First-principles data

Formula  Symmetry  Theory  Calculated least direct gap [eV]
Ca2Ti3O8  P2/m  HSE06 hybrid DFT  4.27
lanthanum scandium selenide (LaScSe3)  Pnma  HSE06 hybrid DFT  2.24